Computed values

Q: What does DFT (r2SCAN) give for Au4Tm (I4/m)?
A: The shear modulus is 35.3 GPa, the Young's modulus is 97.2 GPa, the Poisson ratio is 0.38, the density is 17.1 g/cm³, the hydrostatic bulk modulus is 133 GPa and the universal anisotropy index is 1.2.